According to PET-OMAD-S (machine-learned potential), orthorhombic BaPtGaSnGe (No. 39) has a Voigt–Reuss–Hill shear modulus of 32.74 GPa, a Young's modulus E in the Hill approximation of 85.23 GPa, a Voigt-Reuss-Hill Poisson ratio ν_VRH of 0.302, a vL (polycrystal) of 3.659 km s⁻¹, a transverse wave speed cT in a polycrystalline solid of 1.950 km s⁻¹ and a Debye temperature from elastic constants of 228.4 K.

At the r²SCAN+rVV10 level, monoclinic Na4SrGe2Se6 (No. 5) shows a magnitude of the Ge quadrupole coupling constant of 25.4 MHz and a highest ν_NQR(Ge) of 4.23 MHz.

At the r²SCAN level, tetragonal Fe4Al3B2 (No. 123) shows an average Bader charge of Fe of -0.92 e, an average Bader charge of Al of 1.90 e and an average Bader charge of B of -1.01 e.

At the r²SCAN level, GaTaO4 (Pna21) shows an RMS atomic displacement (Ga, a axis, 298 K) of 0.071 angstrom, an RMS atomic displacement (Ga, b axis, 298 K) of 0.068 angstrom, a square root of the c-axis mean-square displacement (MSD) of Ga at 298 K of 0.061 angstrom, an RMS atomic displacement (Ta, a axis, 298 K) of 0.060 angstrom, an RMS atomic displacement (Ta, b axis, 298 K) of 0.058 angstrom and a square root of the c-axis mean-square displacement (MSD) of Ta at 298 K of 0.057 angstrom.

According to r²SCAN+rVV10, AgSnCl6 (C2/m) has a hole effective mass mh* at 7° to the [101] axis of 4.7 mₑ, a hole effective mass along the b axis of 6.0 mₑ and a hole effective mass mh* at 7° to the [10−1] axis of 45 mₑ.

At the r²SCAN+rVV10 with HSE06 band edges level, a missing Te atom (VTe) in chalcopyrite LiAlTe2 shows a zero-phonon line for electron capture in charge state +2 of 1.95 eV, a lattice relaxation energy for electron capture by the +2 charge state of 0.68 eV, an average phonon energy for electron capture in charge state +2 of 12 meV, a HR factor S, lower limit (e⁻ capture, charge state +2) of 59.2, a classical electron capture barrier ΔEb (initial charge +2) of 0.59 eV and a PL peak position for radiative electron capture by the +2 charge state of 1.27 eV.

At the r²SCAN+rVV10 level, BeSn2N2 (P63/mmc) shows a ΔHf of -0.1 eV atom⁻¹.

At the r²SCAN+U level, rhombohedral Ba3Cr(BO3)3 (No. 148) shows a modulus of rigidity of 46.3 GPa, a modulus of elasticity in tension of 119 GPa, a Poisson's ratio σ of 0.29, a theoretical density of 5.05 g/cc, an incompressibility K of 93.1 GPa and an AU of 0.38.

At the HSE level, S on the C site complexed with Ge on the Si site (SC–GeSi) in 4H-SiC shows a binding energy of the complex (positive means attraction) for (Ge(Si)-S(C))^{2+} from Ge(Si)^{0} + S(C)^{2+} of -0.07 eV, a binding energy of the complex (positive means attraction) for (Ge(Si)-S(C))^{1+} from Ge(Si)^{0} + S(C)^{1+} of -0.08 eV and a binding energy of the complex (positive means attraction) for (Ge(Si)-S(C))^{0} from Ge(Si)^{0} + S(C)^{0} of -0.07 eV.

At the r²SCAN level, tetragonal BaMg2NiGa (No. 123) shows an unscreened Drude plasma energy of 2.59 eV, a minimum unscreened ħω_p over polarizations of 2.49 eV, a lowest plasmon energy ħω_pl of 10.80 eV, a fraction of incident sunlight absorbed by an opaque specimen of 51 %, a visible transmittance T_vis at a film thickness of 10 nm of 19 % and a width of the photon-energy range with hyperbolic dispersion of 0.00 eV.

At the r²SCAN+rVV10 level, a film of tetragonal AgLaOS(102) on tetragonal Cu2S(101) shows a W_sep of 1.04 J m⁻², a shortest nearest-neighbor distance across the interface of 1.96 angstrom and a dipole potential step across the interface of -0.385 eV.

According to an optimally tuned hybrid (PBE-based), MgSbF5 (C2/c) has a tuned short-range Hartree–Fock exchange fraction of 46.5 % and a spatial spread of the Wannier orbital on which the hybrid functional is tuned of 0.57 Å².

At the r²SCAN+U level, triclinic V2MoSiO6 (No. 1) shows an electron effective mass mn* (density of states) of 4.8 mₑ, an effective density of states at the conduction band edge at 300 K of 2.7e+20 cm^-3, an E(next same-spin CB) − E(lowest CB) of 1.60 eV, a separation between the spin-up and spin-down conduction band minima of 1.25 eV, a valence-band hole effective mass of 4.4 mₑ and a hole DOS effective mass of 3.0 mₑ.

According to r²SCAN, hexagonal SrCuOSe (No. 186) has an interband ε2 at 0.5 eV of 15, an interband ε2 at 0.75 eV of 16, an interband ε2 at 1 eV of 5.0, an interband ε2 at 1.25 eV of 0.44, an interband ε2 at 1.5 eV of 1.6 and an interband ε2 at 2 eV of 2.2.

At the HSE level, monoclinic K2Zn2O3 (No. 14) shows a calculated min. direct gap of 3.15 eV and a calculated fundamental gap including spin–orbit effects of 3.15 eV.

At the LDA level, trigonal Na4Se3S (No. 156) shows a lowest ω_opt(Γ) (< 0 if imaginary) of 46.32 cm-1.

According to r²SCAN+U, hexagonal Zn2Ni3O8 (No. 186) (evaluated at temperature T = 300 K) has a lattice contribution to the thermal conductivity parallel to a of 16 W/m-K, a κL along b of 16 W/m-K and a LTC along the c-axis of 9.8 W/m-K.

According to r²SCAN, monoclinic Mg3Al14O24 (No. 8) has a mean onsite force constant of the magnesium atoms of 231 N/m, a mean onsite force constant of the aluminum atoms of 360 N/m and a mean onsite force constant of the oxygen atoms of 292 N/m.

According to r²SCAN+rVV10, a film of rock-salt NbN(100) on orthorhombic perovskite KNbO3(010) (remark: this method failed a lab check: work of separation) has a W_sep of 1.40 J m⁻².

At the r²SCAN level, CsCl-type RuSi (Pm-3m) (at 600 K) shows a phonon frequency below which 50% of the heat is carried for a grain size of 100 nm of 169 cm-1 and a phonon frequency below which 90% of the heat is carried for a grain size of 100 nm of 253 cm-1.

According to HSE, NbV5C3 (P31m) has a calculated Eg of 0.0 eV.

At the r²SCAN level, rhombohedral Y3ScS6 (No. 148) (evaluated at temperature T = 300 K) shows a lattice contribution to the thermal conductivity parallel to a of 5.4 W/m-K, a κL along b of 5.4 W/m-K and a LTC along the c-axis of 4.5 W/m-K.

At the r²SCAN level, orthorhombic NbIrZn (No. 63) shows a NN Zn–Zn separation of 2.56 angstrom and a minimum niobium–iridium bond distance d_min of 2.63 angstrom.

According to rev-vdW-DF2, monoclinic Ba2Cd(BO3)2 (No. 12) has a theoretical density of 5.59 g/cc and a formation energy with respect to competing phases of -26 meV/atom.